GGA-PBEsol predicts that Ca2Mg4SSe5 (space group P-1) has a unit-cell volume of 257.9 Å³ and a number of formula units Z of 1.
rMS-RPBEl predicts that Zr4PdAg (space group Cmmm, #65) has a unit-cell volume of 248.3 Å³ and a number of formula units Z of 2.
r2SCAN+U+rVV10 gives K3Fe4Cl12 (space group P1, #1) a unit-cell volume (19 atoms) of 449.9 Å³.
r2SCAN+rVV10 gives OsTe2 (space group Pa-3, #205) a unit-cell volume (Z = 4) of 265.0 Å³.